First-principles data

[HSE06] Ir2GaBa5O11 (Pnma): calculated E_gap = 1.4 eV